Computed values

| Compound | Space group | Method | Remark | Result |
|---|---|---|---|---|
| orthoferrite YbFO | - | PBE0 | - | unit cell volume (Z = 4) 220.2 Å³ |
| CuMgV2O6 | C2221 | r2SCAN+U | - | unit cell volume (40 atoms) 510.0 Å³ |
| BaCaTc2O6 (barium calcium technetium oxide) | No. 146 | DFT (r2SCAN) | - | unit cell volume (hexagonal axes) 375.3 Å³; number of formula units Z 3 |
| intermetallic Nb2RuZn | No. 123 | hybrid DFT (HSE06) | - | unit cell volume 63.62 Å³; number of atoms in the cell 4 |
| Yb2SO | No. 123 | DFT-PBE | doubtful | unit cell volume 72.39 Å³; number of atoms in the cell 4 |
| FePd3 | P4/mmm | PET-OMat-S (machine-learned potential) | - | unit cell volume (4 atoms) 58.76 Å³ |
| LaGaO3 | Pm-3m | WC | - | unit cell volume (5 atoms) 59.18 Å³ |
| thallium bismuth disulfide (TlBiS2) | No. 227 | DFT-PBE | - | unit cell volume 1763 Å³; number of formula units Z 16; volume per atom 27.55 Å³ |
| Li4TiB4 | P-3m1 | DFT (r2SCAN) | - | unit cell volume (9 atoms) 113.9 Å³; volume per atom 12.65 Å³ |
| FeAlTiTe4 (iron aluminum titanium telluride) | No. 156 | DFT (r2SCAN) | - | unit cell volume (Z = 1) 209.8 Å³ |
| Ba6ZrO8 (barium zirconium oxide) | No. 225 | DFT-PBEsol | - | unit cell volume (Z = 4) 1216 Å³; volume per atom 20.26 Å³ |
| Y4AuHg | P4/mmm | MACE-MPA-0 (machine-learned potential) | - | unit cell volume 167.5 Å³; number of atoms in the cell 6 |
| Na2Pb2US6 | C2/m | r2SCAN+rVV10 | - | unit cell volume 559.9 Å³; number of formula units Z 2 |
| Ta5Si3N | No. 193 | DFT (r2SCAN) | - | unit cell volume (Z = 2) 257.0 Å³ |
| MnPd4CuGa2 | P4/mmm | DFT (r2SCAN) | - | unit cell volume 113.3 Å³; number of formula units Z 1 |
| intermetallic CrWCo10 | No. 8 | DFT-PBEsol | doubtful: it relaxed to a cell whose proportions differ from the given one's by over 8% | unit cell volume 256.5 Å³; number of atoms in the cell 24; volume per atom 10.69 Å³ |
| Ge2SnN4 | R3m | DFT-PBEsol | - | unit cell volume (hexagonal axes, 42 atoms) 464.8 Å³ |
| silver vanadium trioxide (AgVO3) | No. 148 | DFT-PBEsol | - | unit cell volume (hexagonal axes, Z = 6) 347.4 Å³ |
| In2Si2O7 | C2/m | SevenNet-l3i5 (machine-learned potential) | - | unit cell volume (Z = 2) 273.1 Å³; volume per atom 12.41 Å³ |
| Ba3TaZr2O9 (barium tantalum zirconium oxide) | No. 123 | DFT-PBE | - | unit cell volume (Z = 1) 222.4 Å³; volume per atom 14.83 Å³ |
| intermetallic MnNi4In | No. 186 | DFT-PBE | - | unit cell volume 155.0 Å³; number of atoms in the cell 12 |
| C16H8Cl2N2O2S2 | No. 2 | r2SCAN+rVV10 | - | unit cell volume (Z = 1) 358.4 Å³ |
| Ca5Ir2ICl | No. 140 | DFT-PBEsol | - | unit cell volume (Z = 4) 954.4 Å³ |
| Na2S4O6·2H2O | No. 5 | r2SCAN+rVV10 | - | unit cell volume 459.0 Å³; number of formula units Z 2; volume per atom 12.75 Å³ |